First-principles data

DFT-PBEsol gives CuAu2Ag6Sn3 (space group C2/m) a bulk modulus of 110 GPa.
DFT (r2SCAN) gives Sc4IrZn3 (space group P4/mmm) a bulk modulus of 100 GPa.
PET-OMat-S (machine-learned potential) predicts that IrCoCu2Al6 (space group P3m1) has a bulk modulus of 125 GPa.
r2SCAN+U predicts that BaNi(PO4)2 (space group C2/m) has a bulk modulus of 79 GPa.
DFT-PBEsol predicts that Nb2Ge (space group I4/mmm) has a bulk modulus of 185 GPa.
DFT (r2SCAN) gives CsCu3O2 (space group P-3m1) a bulk modulus of 21 GPa.
r2SCAN+rVV10 predicts that CuC10O2N2H8S2 (space group P-1) has a bulk modulus of 14 GPa.
DFT-PBEsol gives Mo3Rh (space group Pm-3n) a bulk modulus of 286 GPa.
DFT (r2SCAN) gives BiZnO3 (space group P-1) a bulk modulus of 104 GPa.
DFT-PBEsol predicts that ZrNbMn2 (space group Fm-3m) has a bulk modulus of 198 GPa.
DFT (r2SCAN) gives Nb2PtGa (space group P21/m) a bulk modulus of 197 GPa.
DFT (r2SCAN) predicts that BaSn3O4 (space group P-62c) has a bulk modulus of 40 GPa.